HfSn2S2Se4 (Cm)
functional: HSE06+D3
unit cell volume: 460.2 Å³
number of formula units Z: 2

Ta2GaCl6 (C2/m)
functional: rev-vdW-DF2
unit cell volume: 415.9 Å³
number of atoms in the cell: 18